First-principles data

Calculations on CuF2 (Pbca) with r²SCAN+U yield a mean Bader charge (Cu) of 1.45 e and a mean Bader charge (F) of -0.72 e.

With r²SCAN with HSE06 band edges, we obtain for a $\mathrm{v_{Cd}}$ center in Cd$_3$BeS$_4$ (cadmium beryllium sulfide) (P-43m) (in the growth limit that most favours this defect) (remark: further charges may be stable) a formation energy with Fermi level at valence band top (charge +4) of 0.33 eV, a formation energy with Fermi level at valence band top (charge +2) of 0.58 eV, a formation energy with Fermi level at valence band top (charge 0) of 2.68 eV, a formation energy with Fermi level at valence band top (charge -1) of 3.21 eV and a formation energy with Fermi level at valence band top (charge -2) of 4.60 eV.

Calculations on Sr$_2$CdZnO$_2$Se$_2$ (P3m1) with r2SCAN yield a field gradient Vzz (Cd) of -10.4 ×10²¹ V/m², a field gradient's asymmetry (Cd) of 0.00, a field gradient Vzz (Zn) of -7.60 ×10²¹ V/m², a field gradient's asymmetry (Zn) of 0.00, a quadrupole coupling size (Zn) of 22.4 MHz and a highest NQR line (Zn) of 6.72 MHz.

Calculations on EuAm$_3$V$_4$O$_{16}$ (europium americium vanadium oxide) (P-4m2) with r2SCAN yield an energy above hull of 4 meV/atom, a cohesive energy of 6.05 eV/atom, a density of 6.55 g/cm³ and a formation energy with spin-orbit coupling of -3.036 eV/atom.

With rVV10, we obtain for rhombohedral bismuth telluride (+3% uniaxial deformation along [11-20]) a lowest optical phonon at the zone centre (negative if imaginary) of 37.49 cm⁻¹.

Calculations on a (010) slab of Sc$_2$Ni$_2$Si (scandium nickel silicide) (C2/c) (d$_{slab}$ = 7.5 Å) with vdW-DF3-opt2 yield a density of states within about 0.2 eV of the Fermi level of 0.824 states/eV per atom.

Calculations on a $\mathrm{N_{O}}$ center in Sr$_2$InTaO$_6$ (strontium indium tantalum oxide) (P2$_1$/c) (4e Wyckoff site, (x, y, z) = (0.26, 0.71, 0.04)) with HSE06 yield a transition level above valence band (+3/+2) of 0.94 eV, a transition level below conduction band (+3/+2) of 4.91 eV, a transition level above valence band (+2/0) of 1.84 eV, a transition level below conduction band (+2/0) of 4.00 eV, a transition level above valence band (0/-1) of 2.03 eV and a transition level below conduction band (0/-1) of 3.81 eV.

With r²SCAN+U, we obtain for scheelite-type holmium chromate an elastic constant (C16) of -30.4 GPa.

Calculations on Ce$_5$Sn$_3$ intermetallic (P6$_3$/mcm) with r2SCAN yield an electrons per atom (filled shells, Sn 5p) of 2.9 and a band centre from the Fermi level (filled shells, Sn 5p) of -1.56 eV.

Calculations on BaMn$_2$Si$_2$O$_7$ (C2/c) with r²SCAN+U yield an effective density of valence states at 300 K of 4.7e+20 per cm³, a distance to the next valence band of its spin of 0.00 eV and a distance to the valence top of the other spin of 0.35 eV.

Calculations on Ba$_3$MgZn intermetallic (Cmcm) with r2SCAN (remark: metallic, and in good metals electrons carry most of the heat) yield a bulk over shear modulus of 1.45, a longitudinal sound speed of 2.62 km/s, a transverse sound speed of 1.57 km/s, a mean sound speed of 1.74 km/s, a Debye temperature of 147 K and a minimum lattice thermal conductivity of 0.26 W/(m K).

With r2SCAN, we obtain for YAg3Sc2S6 (C2/m) a volume of 21.6 Å³ per atom.

With r2SCAN, we obtain for the (112) surface of Ta5GaSn2 (I4/mcm) a work function of 4.03 eV.

With r2SCAN, we obtain for Ba3Mg7Al2 (R-3m) a states at the Fermi level of 0.63 per eV per atom.

With r2SCAN, we obtain for SrSnP (P4/nmm) a resistivity at 300 K (a) of 34 μΩ cm and a resistivity at 300 K (c) of 190 μΩ cm.

Calculations on LaAu3F12 (R-3c) with r2SCAN yield an electrons per atom (filled shells, La 5d) of 0.8, a band centre from the valence band top (filled shells, La 5d) of -3.86 eV, an electrons per atom (filled shells, La 4f) of 0.2, a band centre from the valence band top (filled shells, La 4f) of -2.93 eV, an electrons per atom (filled shells, Au 5d) of 8.6 and a band centre from the valence band top (filled shells, Au 5d) of -2.68 eV.

Calculations on ScB$_2$ deposited on AlGaN$_2$(0001) with r2SCAN yield an interface energy of -0.98 J/m².

With r2SCAN, we obtain for LaAu2O4 (C2/c) (at 300 K) a median free path (heat carriers) of 47 nm, a median speed (heat carriers) of 2.1 km/s and a median lifetime (heat carriers) of 21 ps.

With r²SCAN+rVV10, we obtain for Al$_{0.4}$Sn$_{0.3}$In$_{0.2}$Ga$_{0.1}$O$_{1.65}$ glass (remark: a learned potential made the glass; this method failed its lab check; its conductivities tend to be low) a Allen-Feldman thermal conductivity (600 K) of 1.04 W/(m K).

Calculations on V$_2$RhPt$_9$ intermetallic (P4/mmm) with r2SCAN yield a site moments (V) of 1.51 μB and a site moments (Rh) of -0.45 μB.

With r²SCAN+rVV10, we obtain for P-6m2 MoP(10-10) on P213 RuSi(100) a shortest distance across of 2.25 Å and an interface dipole of 0.78 eV.

With r²SCAN+rVV10, we obtain for FrAlP$_2$S$_7$ (C2) an electron density of states mass of 4.5 m_e, an effective density of conduction states at 300 K of 2.4e+20 per cm³, a distance to the next conduction band of 0.20 eV, a hole mass of 3.1 m_e, a hole density of states mass of 4.2 m_e and an effective density of valence states at 300 K of 2.1e+20 per cm³.

Calculations on GdCo4B (P6/mmm) with r2SCAN yield a field gradient Vzz (B) of -0.46 ×10²¹ V/m², a field gradient's asymmetry (B) of 0.50, a quadrupole coupling size (B) of 0.451 MHz and a highest NQR line (B) of 0.235 MHz.

With r2SCAN, we obtain for Sc$_8$PdCu$_2$ intermetallic (C2/m) an energy of formation of -0.27 eV per atom.

With r2SCAN, we obtain for ScSe deposited on H-terminated diamond(111) an interface energy of -1.29 J/m².

Calculations on LaHg$_2$ intermetallic (P6/mmm) with r2SCAN yield a resistivity times mean free path along worst axis of 19.4 ×10⁻¹⁶ Ω m² and a spin polarisation of current of 13 %.

Calculations on Mo$_3$Rh$_3$Pt$_2$ intermetallic (Pmmm) with r2SCAN yield a permittivity at 633 nm (ε1) of -9.7 and a permittivity at 633 nm (ε2) of 45.

Calculations on SrLa$_2$Ag intermetallic (P4mm) with HSE03 yield a density of states within about 0.2 eV of the Fermi level of 1.096 states/eV per atom.

Calculations on Y$_3$Sb$_2$Se (Immm) with r²SCAN+rVV10 yield an elastic constant (C44) of 29.4 GPa, an elastic constant (C55) of 75.3 GPa and an elastic constant (C66) of 30.9 GPa.

Calculations on Ga on AlSb(001) with r2SCAN yield an interface energy of 0.37 J/m².

With r2SCAN, we obtain for a (101) slab of Sc$_2$SnO$_2$ (scandium tin oxide) (I4/mmm) a work function of 3.43 eV.

With r2SCAN, we obtain for Cu$_2$ZnSiTeS$_3$ (Cm) (temperature: 600 K) a median free path (heat carriers) of 61 nm, a median speed (heat carriers) of 2.7 km/s and a median lifetime (heat carriers) of 22 ps.